Calculated properties

wurtzite CuCl in #186 / GFN1-xTB (tight binding) / unit cell volume 83.66 Å³ / number of atoms in the cell 4
AlGaIn2N4 in #6 / GGA-PBEsol / cell volume V 105.2 Å³ / number of formula units Z 1
zinc-blende ZnS in F-43m / Stillinger-Weber (force field) / cell volume 158.0 Å³ / number of formula units Z 4
Rb2VO3 in P21/m / r²SCAN+U / unit cell volume 212.8 Å³ / number of formula units Z 2
Y2Pt4ZnPb3 in P-4m2 / DFT-LDA / unit cell volume 205.9 Å³ / number of atoms in the cell 10
Ru3Sc2La2H2 in #139 / r2SCAN meta-GGA / cell volume (18 atoms) 318.8 Å³
TiGe in #216 / PET-OMAD-S (machine-learned potential) / unit cell volume 191.9 Å³ / number of formula units Z 4
PbTl2Sb in #129 / r2SCAN meta-GGA / unit cell volume 248.9 Å³ / number of formula units Z 2
breathing pyrochlore Cr4GaLiO8 / r²SCAN+U / conventional cell volume 563.4 Å³ / number of atoms in the cell 56 / volume per atom 10.06 Å³
C28H28P6 in #2 / r²SCAN+rVV10 / volume of the conventional unit cell (Z = 1) 652.9 Å³
Si3C2Ge in Cm / PBE+D3 / unit cell volume 315.1 Å³ / number of formula units Z 4
CrYF6 in #148 / r²SCAN50 / volume of the conventional unit cell (hexagonal axes) 396.7 Å³ / number of formula units Z 3